DFT results

PtSnSe (Pca21), As on Se's site, in the growth that favours it most / r2SCAN with HSE06 band edges / formation energy at the VBM for charge state 0 0.90 eV / formation energy at the VBM for charge state -1 0.91 eV
triclinic Sr3Ga4O9 (P-1), Va_O, 2i site at (0.3, 0.64, 0.91), under the growth conditions most favorable for the defect / r2SCAN with HSE06 band edges (remark: further charges may be stable) / formation energy at the VBM for charge state +2 -4.44 eV / formation energy at the VBM for charge state +1 -1.41 eV / formation energy at the VBM for charge state 0 0.51 eV
hexagonal Bi2Si3O9 (P63/m), C_O, 12i site at (0.08, 0.66, 0.61), under the growth conditions most favorable for the defect / r2SCAN with HSE06 band edges / formation energy at the VBM for charge state +1 3.12 eV / formation energy at the VBM for charge state 0 5.53 eV / formation energy at the VBM for charge state -1 7.96 eV / formation energy at the VBM for charge state -2 11.56 eV
Na14Cd2O9 (P-3), Li on Cd's site, in the growth that favours it most / r2SCAN with HSE06 band edges (remark: further charges may be stable) / formation energy at the VBM for charge state +1 1.14 eV / formation energy at the VBM for charge state -1 2.28 eV
monoclinic YSc3Se6 (P21/m), Mg_Sc, 2e (0.17, 0.25, 0.6), under optimal growth conditions for forming this defect / r2SCAN with HSE06 band edges / formation energy at the VBM for charge state 0 0.48 eV / formation energy at the VBM for charge state -1 0.50 eV
tetragonal Ga2AlSb3 (I-4m2), Va_Ga, in the growth regime where the defect forms most readily / r2SCAN+rVV10 with HSE06 band edges / formation energy at the VBM for charge state +1 2.69 eV / formation energy at the VBM for charge state 0 2.40 eV / formation energy at the VBM for charge state -1 2.41 eV / formation energy at the VBM for charge state -2 2.81 eV / formation energy at the VBM for charge state -3 3.48 eV
monoclinic CuPt2S4 (P2/m), Br_S, 2m position, fractional coordinates 0.25, 0, 0.76, growth conditions minimizing the defect's E_f / r2SCAN with HSE06 band edges / formation energy at the VBM for charge state +1 0.73 eV / formation energy at the VBM for charge state 0 1.61 eV / formation energy at the VBM for charge state -1 2.75 eV
monoclinic Lu2Ti4O11 (C2/c), Lu_i, in the growth regime where the defect forms most readily / r2SCAN with HSE06 band edges (remark: further charges may be stable) / formation energy at the VBM for charge state +3 -8.60 eV / formation energy at the VBM for charge state +2 -4.92 eV
reidite (ZrSiO4) (I41/a), interstitial Zr, in the growth that favours it most / r2SCAN with HSE06 band edges (remark: further charges may be stable) / formation energy at the VBM for charge state -2 21.11 eV
gamma-tin nitride, N_i, assuming phase equilibrium with the bulk decomposition products / r2SCAN with HSE06 band edges (remark: further charges may be stable) / formation energy at the VBM for charge state +1 2.24 eV
triclinic Hf7TiO16 (P1), Va_Ti, in the growth regime where the defect forms most readily / r2SCAN with HSE06 band edges / formation energy at the VBM for charge state +4 3.13 eV / formation energy at the VBM for charge state +3 2.83 eV / formation energy at the VBM for charge state +1 4.96 eV / formation energy at the VBM for charge state 0 6.05 eV / formation energy at the VBM for charge state -1 7.63 eV / formation energy at the VBM for charge state -3 11.06 eV
orthorhombic CuPdSbS3 (P212121), S_i, in the growth regime where the defect forms most readily / r2SCAN with HSE06 band edges (remark: further charges may be stable) / formation energy at the VBM for charge state 0 1.66 eV / formation energy at the VBM for charge state -1 3.10 eV / formation energy at the VBM for charge state -2 4.67 eV
rhombohedral RbDyO2 (R-3m), O_i, in the growth regime where the defect forms most readily / r2SCAN with HSE06 band edges (remark: further charges may be stable) / formation energy at the VBM for charge state +2 1.52 eV / formation energy at the VBM for charge state +1 1.21 eV / formation energy at the VBM for charge state 0 2.11 eV / formation energy at the VBM for charge state -1 5.31 eV / formation energy at the VBM for charge state -2 8.46 eV
tetragonal Ga2TeS2 (I41md), N_S, in the growth regime where the defect forms most readily / r2SCAN+rVV10 with HSE06 band edges (remark: further charges may be stable) / formation energy at the VBM for charge state +1 2.36 eV / formation energy at the VBM for charge state 0 2.16 eV / formation energy at the VBM for charge state -1 3.00 eV
monoclinic K2(OH)Br (P21/m), Va_H, in the growth regime where the defect forms most readily / r2SCAN with HSE06 band edges (remark: further charges may be stable) / formation energy at the VBM for charge state 0 0.75 eV / formation energy at the VBM for charge state -1 4.20 eV
laurionite-type barium hydroxide iodide, F_O, in the growth regime where the defect forms most readily / r2SCAN+rVV10 with HSE06 band edges / formation energy at the VBM for charge state 0 3.21 eV / formation energy at the VBM for charge state -1 5.89 eV
wurtzite beryllium oxide (P63mc), N_O, in the growth regime where the defect forms most readily / r2SCAN with HSE06 band edges / formation energy at the VBM for charge state +3 0.26 eV / formation energy at the VBM for charge state +1 1.21 eV / formation energy at the VBM for charge state 0 2.64 eV / formation energy at the VBM for charge state -1 5.47 eV
ε-gallium selenide, Cl_Se, Wyckoff position 2g (0, 0, 0.35), chemical potential limit giving the lowest defect formation energy / r2SCAN+rVV10 with HSE06 band edges / formation energy at the VBM for charge state +1 0.29 eV / formation energy at the VBM for charge state 0 1.41 eV / formation energy at the VBM for charge state -1 2.58 eV
monoclinic sodium zinc phosphate (P21/c), Mn_Zn, in the growth regime where the defect forms most readily / r2SCAN with HSE06 band edges / formation energy at the VBM for charge state +2 -1.81 eV / formation energy at the VBM for charge state +1 -1.61 eV
Mg2In2Se5 (P-3m1), V on Mg's site, in the growth that favours it most / r2SCAN+rVV10 with HSE06 band edges / formation energy at the VBM for charge state +3 -0.86 eV / formation energy at the VBM for charge state +2 -1.02 eV / formation energy at the VBM for charge state +1 -0.80 eV / formation energy at the VBM for charge state 0 0.22 eV
rhombohedral GaAlP2 (R3m), Va_Ga, in the growth regime where the defect forms most readily / r2SCAN with HSE06 band edges (remark: further charges may be stable) / formation energy at the VBM for charge state +3 1.99 eV / formation energy at the VBM for charge state +2 2.09 eV / formation energy at the VBM for charge state +1 2.44 eV / formation energy at the VBM for charge state 0 3.88 eV / formation energy at the VBM for charge state -1 4.56 eV / formation energy at the VBM for charge state -2 5.81 eV
rhombohedral gallium(II) sulfide (R-3m), Cl_S, in the growth regime where the defect forms most readily / r2SCAN+rVV10 with HSE06 band edges / formation energy at the VBM for charge state +1 -0.10 eV / formation energy at the VBM for charge state 0 1.66 eV / formation energy at the VBM for charge state -1 3.17 eV / formation energy at the VBM for charge state -2 5.66 eV / formation energy at the VBM for charge state -3 8.20 eV
tetragonal MgHgCd2Se4 (I-42m), Cd_Hg, in the growth regime where the defect forms most readily / r2SCAN+rVV10 with HSE06 band edges / formation energy at the VBM for charge state +2 0.81 eV / formation energy at the VBM for charge state 0 -0.08 eV
tetragonal AgCuHgGeS4 (I-4), Va_Ge, in the growth regime where the defect forms most readily / r2SCAN with HSE06 band edges (remark: further charges may be stable) / formation energy at the VBM for charge state +2 2.16 eV / formation energy at the VBM for charge state +1 2.68 eV / formation energy at the VBM for charge state 0 3.08 eV / formation energy at the VBM for charge state -1 4.20 eV / formation energy at the VBM for charge state -2 4.83 eV / formation energy at the VBM for charge state -3 6.17 eV
alpha-sodium antimony disulfide, Na_Sb, in the growth regime where the defect forms most readily / r2SCAN with HSE06 band edges (remark: further charges may be stable) / formation energy at the VBM for charge state 0 0.71 eV / formation energy at the VBM for charge state -2 0.96 eV
half-Heusler LiAlGe, Mg_Al, in the growth regime where the defect forms most readily / r2SCAN with HSE06 band edges / formation energy at the VBM for charge state 0 0.26 eV / formation energy at the VBM for charge state -1 0.28 eV
tetragonal In2MoO6 (P42/mnm), F_O, defect at 4f (0.28, 0.28, 0), synthesis conditions under which it forms most readily / r2SCAN with HSE06 band edges (remark: further charges may be stable; Its formation energy is below zero at every Fermi level, so either the crystal takes up this defect in bulk, or a competing phase that would limit it isn't listed) / formation energy at the VBM for charge state +1 -2.75 eV / formation energy at the VBM for charge state 0 -0.59 eV
orthorhombic Cd4Te3S (Pmn21), N_S, in the growth regime where the defect forms most readily / r2SCAN+rVV10 with HSE06 band edges / formation energy at the VBM for charge state 0 3.25 eV / formation energy at the VBM for charge state -1 3.33 eV
LaCuSe2 (P21/c), F on Se's site, site 4e at 0.09 0.72 0.5, in the growth that favours it most / r2SCAN with HSE06 band edges / formation energy at the VBM for charge state +1 0.69 eV / formation energy at the VBM for charge state 0 2.40 eV / formation energy at the VBM for charge state -1 4.35 eV
La3InO6 (Cmc21), In vacancy, in the growth that favours it most / r2SCAN with HSE06 band edges (remark: further charges may be stable) / formation energy at the VBM for charge state +2 1.07 eV / formation energy at the VBM for charge state +1 2.14 eV / formation energy at the VBM for charge state 0 3.40 eV / formation energy at the VBM for charge state -1 4.87 eV / formation energy at the VBM for charge state -3 8.20 eV
orthorhombic CoSbS3 (Pnma), Te_Sb, in the growth regime where the defect forms most readily / r2SCAN with HSE06 band edges (remark: further charges may be stable) / formation energy at the VBM for charge state +1 0.24 eV / formation energy at the VBM for charge state 0 0.97 eV / formation energy at the VBM for charge state -1 1.65 eV
monoclinic Cu2ZnGeTe3S (Cm), Va_S, in the growth regime where the defect forms most readily / r2SCAN+rVV10 with HSE06 band edges / formation energy at the VBM for charge state 0 1.50 eV / formation energy at the VBM for charge state -1 2.15 eV / formation energy at the VBM for charge state -2 3.13 eV